Calculated properties

We ran vdW-DF2 on Au4Mg2Rh (I4/mmm) and found that its volume of the unit cell is 287.0 Å³ and its number of formula units Z is 2.
We ran rVV10 on Sb2SeS3 (Cm) and found that its volume of the unit cell (24 atoms) is 613.4 Å³.
When Fe7Ni3 (P4/mmm) is calculated with r2SCAN, the unit-cell volume (Z = 1) is 114.9 Å³.
We ran r2SCAN+rVV10 on GeHgS (P3m1) and found that its volume of the unit cell (3 atoms) is 75.01 Å³.